DFT results

Compound	Symmetry	Theory	Spin polarization of the current [%]
Am₂(CN₂)₃	#12	DFT-r2SCAN	100